formula  functional  Gibbs energy of GB segregation [eV]  segregation energy at the most favourable site [eV]  solute misfit volume [Å³]
rhodium in copper at 750 K  r2SCAN  -0.130  -0.247  2.984